DFT results

According to DFT-PBEsol, Ti5VC6 (space group C2/m) has a unit-cell volume of 232.4 Å³ and a number of formula units Z of 2. At the MS-PBEl level, Ca2NiPtGa (space group Imm2) shows a unit cell volume of 206.0 Å³ and a number of formula units Z of 2. According to DFT-r2SCAN, MgZn4S5 (space group I-4) has a volume of the conventional unit cell of 403.4 Å³ and a number of atoms in the cell of 20. At the DFT-PBEsol level, D022 titanium trialuminide shows a volume of the conventional unit cell (8 atoms) of 124.5 Å³. At the DFT-PBE level, TaW3CN3 (space group P3m1) shows a volume of the conventional unit cell (8 atoms) of 84.97 Å³. According to r2SCAN+rVV10, LiGa2IBr6 (space group C2) has a unit cell volume of 717.6 Å³ and a number of atoms in the cell of 20. According to MACE-MPA-0 (machine-learned potential), Cu4AgGa (space group Cmmm) has a unit cell volume of 163.1 Å³, a number of formula units Z of 2 and a volume per atom of 13.59 Å³. At the PBE+D3 level, RbBa2P5O15 (space group Pc) shows a conventional cell volume (Z = 2) of 699.7 Å³. At the DFT-PBEsol level, GdNi4Ge (space group Cmmm) shows a volume of the conventional unit cell (Z = 2) of 163.5 Å³. According to DFT-PBE, VOs3 (space group P63/mmc) has a unit cell volume (Z = 2) of 112.5 Å³. According to DFT-r2SCAN, Y5In4Al (space group P4/mmm) has a unit cell volume (10 atoms) of 258.6 Å³. According to DFT-r2SCAN, K3NaSn3Se8 (space group P4/nbm) has a unit cell volume of 933.9 Å³ and a number of formula units Z of 2. At the r2SCAN+rVV10 level, OsAl31Sb8As24 (space group Cm) shows a unit-cell volume (128 atoms) of 3098 Å³. According to DFT-PBEsol, RhPt4 (space group R-3m) has a unit cell volume (hexagonal axes, 15 atoms) of 221.1 Å³. According to r2SCAN+rVV10, AgCu2AsO4 (space group I4/mcm) has a unit cell volume of 455.4 Å³ and a number of atoms in the cell of 32. At the DFT-PBEsol level, Mg2HgSeTe2 (space group P3m1) shows a cell volume (Z = 1) of 188.6 Å³. At the rev-vdW-DF2 level, AgPd(IO3)3 (space group P-1) shows a unit cell volume of 430.9 Å³ and a number of formula units Z of 2. At the DFT-r2SCAN level, Zr4Mo (space group I4/m) shows a volume of the unit cell of 215.4 Å³ and a number of atoms in the cell of 10. At the DFT-r2SCAN level, Y2Si5 (space group P2_1/m) shows a volume of the unit cell (42 atoms) of 841.3 Å³. According to MACE-MPA-0 (machine-learned potential), ZrNb2N3 (space group I4/mmm) has a unit cell volume of 138.4 Å³ and a number of formula units Z of 2. According to r2SCAN+rVV10, BiPd2ZrS6 (space group P-1) has a cell volume V (Z = 2) of 460.6 Å³. According to DFT-PBEsol, Ni8CO (space group P4/mmm) has a unit cell volume (10 atoms) of 101.0 Å³. At the r2SCAN+rVV10 level, CsCl-type thallium chloride shows a volume of the conventional unit cell (Z = 1) of 54.70 Å³. At the DFT-HSE06 level, Sc2Ru2Al (space group Immm) shows a unit cell volume (Z = 2) of 174.9 Å³. At the r2SCAN+rVV10 level, Ni2V4O9 (space group Cc) shows a unit-cell volume of 577.8 Å³, a number of atoms in the cell of 60 and a volume per atom of 9.630 Å³. According to DFT-r2SCAN, SrCa3Au2 (space group C2/m) has a conventional cell volume (24 atoms) of 767.0 Å³. At the MACE-MPA-0 (machine-learned potential) level, MoFePt2 (space group P4/mmm) shows a unit-cell volume of 59.01 Å³ and a number of atoms in the cell of 4. According to DFT-r2SCAN, Li8(O2)(PO4)2 (space group C2/m) has a unit cell volume of 396.4 Å³ and a number of formula units Z of 2. According to PET-OMat-S (machine-learned potential), Ti4AlSi4Ge3 (space group C2) has a cell volume (Z = 2) of 364.0 Å³ and a volume per atom of 15.17 Å³. At the DFT-r2SCAN level, ScGeSbTe4 (space group Pnma) shows a conventional cell volume of 919.5 Å³ and a number of formula units Z of 4. According to r2SCAN+rVV10, Li6Pr2BC (space group C2/m) has a unit cell volume (Z = 4) of 873.6 Å³. At the DFT-PBE level, LiMgPdSb (space group F-43m) shows a unit cell volume of 285.8 Å³ and a number of atoms in the cell of 16.